Calculated properties

Compound & Symmetry & Method & Remark & Result \\
\hline
ZrGeO4 & P21/c & MACE-MPA-0 (machine-learned potential) & - & unit-cell volume 126.5 Å³; number of formula units Z 2; volume per atom 10.54 Å³ \\
K₃CoO₃ & No. 12 & PBE+U & - & unit cell volume (28 atoms) 513.0 Å³ \\
ordered Cs₀.₅Rb₀.₅CdSb & No. 99 & DFT (PBEsol) & - & unit-cell volume 206.4 Å³; number of atoms in the cell 6; volume per atom 34.40 Å³ \\
TiNbC₂ & No. 166 & DFT (PBE) & - & unit cell volume (hexagonal axes, 12 atoms) 128.8 Å³ \\
VRu₂WN₄ & No. 156 & DFT (r2SCAN) & - & cell volume V (Z = 1) 77.73 Å³ \\
ordered Ta₀.₂₅Nb₀.₇₅As & No. 5 & B3LYP & - & unit cell volume 287.6 Å³; number of atoms in the cell 16; volume per atom 17.98 Å³ \\
Cs5BaPd9Se12 & Fmm2 & DFT (r2SCAN) & - & volume of the unit cell 3103 Å³; number of formula units Z 4 \\
NiAg₂CuSn₄ & No. 12 & HISS & - & conventional cell volume (16 atoms) 324.3 Å³ \\
Ti₂V₂Mn & No. 139 & DFT (r2SCAN) & - & unit cell volume 140.2 Å³; number of formula units Z 2; volume per atom 14.02 Å³ \\
IrCo3Al4 & P4/mmm & vdW-DF3-opt1 & - & cell volume 94.80 Å³; number of atoms in the cell 8 \\
PtAu2Zn & I-4m2 & hybrid DFT (HSE06) & - & cell volume 128.4 Å³; number of formula units Z 2; volume per atom 16.05 Å³ \\
VMnSi₃ & No. 63 & DFT (PBE) & - & unit cell volume (Z = 4) 274.4 Å³ \\
WCdInF6 & P312 & vdW-DF-cx & doubtful: the cells may be in different spin or electronic states, so their differences needn't come from the stated change & unit cell volume (Z = 1) 180.0 Å³; volume per atom 20.00 Å³ \\
Ba2ZrMnO6 & P4/mmm & DFT (PBE) & not the ground state & conventional cell volume (10 atoms) 135.6 Å³; volume per atom 13.56 Å³ \\
V₄MnRu & No. 123 & DFT (PBEsol) & - & unit cell volume (Z = 1) 74.70 Å³ \\
ScAlN₂ & No. 115 & DFT (PBEsol) & - & volume of the unit cell 49.22 Å³; number of formula units Z 1 \\